K2YO6I (space group Fm-3m) / r2SCAN+D3(BJ)-ATM / unit cell volume 552.8 Å³ / number of atoms in the cell 40